Computed values

| Compound | Symmetry | System | Method | Adsorption energy of whole H2 in r2SCAN [eV] |
|---|---|---|---|---|
| MnCr3O6 | P21 | (001) surface | r2SCAN meta-GGA | -0.28 |
| GaInPdYb | Pnma, no. 62 | (001) facet | r2SCAN meta-GGA | -0.13 |
| Y4As3Se | I4/mmm | (001) surface | r2SCAN meta-GGA | -0.16 |